DFT results

compound  symmetry  functional  result
BaYCuS₃  Cmcm  r2SCAN  nearest neighbours (Cu–S) 2.33 Å; nearest neighbours (Y–S) 2.71 Å; nearest neighbours (Ba–S) 3.14 Å
LaRhIn4  Pmma  r2SCAN  nearest neighbours (Rh–In) 2.60 Å; nearest neighbours (La–Rh) 3.07 Å
CsSc2Cl7  P21/m  r2SCAN+rVV10  nearest neighbours (Sc–Cl) 2.33 Å; nearest neighbours (Cs–Cl) 3.57 Å
RbAgThS₃  Cmcm  r2SCAN+rVV10  nearest neighbours (Ag–S) 2.50 Å; nearest neighbours (Th–S) 2.81 Å; nearest neighbours (Rb–S) 3.32 Å
K₂ReBr₂Cl₄  C2/m  r2SCAN+rVV10  nearest neighbours (Re–Cl) 2.36 Å; nearest neighbours (Re–Br) 2.52 Å; nearest neighbours (K–Cl) 3.29 Å
CsRbMgSn  Amm2  r2SCAN  nearest neighbours (Mg–Sn) 2.78 Å; nearest neighbours (Cs–Cs) 3.99 Å; nearest neighbours (Rb–Rb) 4.01 Å
LaMg2CrH8  P-3m1  r2SCAN  nearest neighbours (Cr–H) 1.67 Å; nearest neighbours (Mg–H) 1.99 Å; nearest neighbours (La–H) 2.51 Å
Sr2Y3Sn4  P21/c  r2SCAN  nearest neighbours (Sn–Sn) 3.00 Å; nearest neighbours (Y–Sn) 3.12 Å; nearest neighbours (Sr–Sn) 3.38 Å
Fr₄BiBr  C2/c  r2SCAN+rVV10  nearest neighbours (Fr–Br) 3.70 Å; nearest neighbours (Fr–Bi) 3.91 Å
VNi₁₂Sn₃  P4/mmm  r2SCAN  nearest neighbours (Ni–Ni) 2.45 Å; nearest neighbours (V–Ni) 2.45 Å; nearest neighbours (Ni–Sn) 2.58 Å
C₁₈H₂₆F₁₂HgN₂P₂S₂  P1̄  r2SCAN+rVV10  nearest neighbours (H–C) 1.08 Å; nearest neighbours (C–C) 1.38 Å; nearest neighbours (N–C) 1.49 Å; nearest neighbours (P–F) 1.61 Å; nearest neighbours (C–S) 1.77 Å; nearest neighbours (Hg–S) 2.35 Å
CoNi₉Pt₂  P4/mmm  r2SCAN  nearest neighbours (Co–Ni) 2.44 Å; nearest neighbours (Ni–Ni) 2.44 Å; nearest neighbours (Ni–Pt) 2.55 Å
Rb₆NpO₆  R3̄  r2SCAN+U  nearest neighbours (Np–O) 2.10 Å; nearest neighbours (Rb–O) 2.73 Å
Na₂Dy₂B₂TeO₁₀  P2₁/c  r2SCAN  nearest neighbours (B–O) 1.35 Å; nearest neighbours (Te–O) 1.90 Å; nearest neighbours (Dy–O) 2.20 Å; nearest neighbours (Na–O) 2.31 Å
Ba₂Co₅Ge₄  C2/m  r2SCAN  nearest neighbours (Co–Ge) 2.31 Å; nearest neighbours (Co–Co) 2.39 Å; nearest neighbours (Ba–Ge) 3.30 Å
SrPdAl₄  Cmcm  r2SCAN  nearest neighbours (Pd–Al) 2.43 Å; nearest neighbours (Al–Al) 2.66 Å; nearest neighbours (Sr–Al) 3.12 Å